First-principles data

Formula	Space group	Theory	Result
ordered In$_{0.8}$Ga$_{0.2}$	P$\bar{1}$	DFT-r2SCAN	elastic constant (C45) 1.0 GPa; elastic constant (C46) -0.3 GPa; elastic constant (C56) 0.5 GPa
Sr$_6$Ni$_5$O$_{15}$	R32	r2SCAN+U	elastic constant (C11) 190 GPa; elastic constant (C12) 69.0 GPa; elastic constant (C13) 64.3 GPa; elastic constant (C33) 290 GPa; elastic constant (C44) 39.9 GPa; elastic constant (C14) -4.0 GPa